{"compound": "orthorhombic Pb3Sn2S5", "space_group": "Immm", "method": "AM05", "volume of the unit cell (20 atoms) [Å³]": 502.2, "volume per atom [Å³]": 25.11}
{"compound": "trigonal AgIn", "space_group": "P3m1", "method": "DFT-PBEsol", "volume of the unit cell [Å³]": 81.41, "number of atoms in the cell": 4, "volume per atom [Å³]": 20.35}